Computed values

Calculations on the (110) face of AgInMg₂Se₄ [I4̄2m] (AgInSe₂ termination above Mg₂Se₂, from the bulk band edges) with HSE06 yield a surface electron affinity χ of 4.29 eV. Calculations on the (100) surface of MgCd2S3 [Cmc21] (12.2 Å film) with HSEsol+SOC yield a surface electron affinity χ of 3.87 eV. With HSE06, we obtain for the (001) face of tetragonal scheelite lutetium orthoniobate (10.7 Å film) a surface electron affinity χ of 3.10 eV. With r2SCAN+rVV10, we obtain for the (100) face of Hg₃S₄Tl₂ [C2/c] (TlS termination above S, from the bulk band edges) a surface electron affinity χ of 3.79 eV. Calculations on the (102) face of tellurium pentoxide (Te₂O₅) [P2₁] (TeO termination above 3 O, from the bulk band edges) with r²SCAN yield a surface electron affinity χ of 4.89 eV. With r²SCAN, we obtain for the (110) face of AgS₄ScSn [Imma] (half a plane of Ag termination above 2 S, from the bulk band edges) a surface electron affinity χ of 5.45 eV. Calculations on the (100) face of CuO₄Y₂ [Cmce] (half a plane of CuO₂ termination above Y, from the bulk band edges) with r²SCAN yield a surface electron affinity χ of 5.38 eV. Calculations on the (101̄2) face of Ba₃OS₂ [P3̄m1] (Ba termination above S, from the bulk band edges) with r2SCAN+rVV10 yield a surface electron affinity χ of 1.90 eV. Calculations on the (100) surface of VSiO(PO4)2 [P4/ncc] (ending in half a plane of O over P, half a plane of O, O, O, VSiO, O, O, 2 O, P, P, 2 O and O, from the bulk band edges) with HSE06 yield a surface electron affinity χ of 5.77 eV. With r2SCAN+U, we obtain for the (011) surface of BaSr3Co4O12 [P1] (ending in BaSr over 2 O, from the bulk band edges) a surface electron affinity χ of 2.66 eV. Calculations on the (110) face of Bi₂Ca₄O [I4/mmm] (half a plane of Ca termination above Ca₂Bi₂O, from the bulk band edges) with r2SCAN+rVV10 yield a surface electron affinity χ of 1.50 eV. Calculations on the (001) face of ordered Cd₀.₂₅Zn₀.₇₅Se [Amm2] (half a plane of Zn termination above 2 Se, from the bulk band edges) with r2SCAN+rVV10 yield a surface electron affinity χ of 4.05 eV.